First-principles data

crystal  space group  functional  ΔE_hull [meV atom⁻¹]  cohesive energy [eV atom⁻¹]  density of states at the Fermi energy [per eV per atom]  band-structure Sommerfeld coefficient γ_band [mJ/(mol K²)]  mass density [g/cc]
BaIn2Ga4  No. 71  r²SCAN  41  2.92  0.37  6.16  6.30